When MgS in R3m is calculated with r2SCAN meta-GGA, the 11 component of the elastic stiffness tensor in Voigt notation is 91.2 GPa, the 12 component of the elastic stiffness tensor in Voigt notation is 49.8 GPa, the 13 component of the elastic stiffness tensor in Voigt notation is 39.9 GPa, the 33 component of the elastic stiffness tensor in Voigt notation is 98.4 GPa, the 44 component of the elastic stiffness tensor in Voigt notation is 18.7 GPa and the 14 component of the elastic stiffness tensor in Voigt notation is -3.4 GPa.